orthorhombic EuBaH2Cl2 [Imma] / PBEsol / mean Ba–neighbor distance (4 nearest neighbors) 2.624 Å